Calculated properties

Calculations on tetragonal Ag₂BeSnTe₄ (silver beryllium tin telluride) in #82 with G0W0@r²SCAN (with r²SCAN's spin-orbit coupling added) yield a calculated lowest direct energy gap at the G0W0 level including spin–orbit interaction of 1.07 eV and a calculated G0W0+SOC direct–fundamental gap difference of 0.04 eV.

Calculations on orthorhombic Cs₂Zn₃Se₄ (cesium zinc selenide) in #72 with G0W0@r²SCAN (with r²SCAN's spin-orbit coupling added) yield a calculated lowest direct energy gap at the G0W0 level including spin–orbit interaction of 3.65 eV and a calculated G0W0+SOC direct–fundamental gap difference of 0.00 eV.